Q: What does r2SCAN+rVV10 give for monolayer ZrSe3 on Ru(11-20) (remark: the sheet didn't stay whole)?
A: The rigid work of separation is 3.174 J/m^2, the sheet-to-surface distance is 1.781 Å, the work function Φ of the contact is 4.432 eV and the vacuum level change (sheet-covered minus bare surface) is 0.682 eV.